DFT results

With rVV10, we obtain for trigonal YSc2C2 (P-3m1, #164) (remark: doubtful: it includes the strain energy of another functional's geometry) an Y3C2–Sc3C2 mixing energy (P-3m1 endmembers as reference) of 32.18 meV/atom.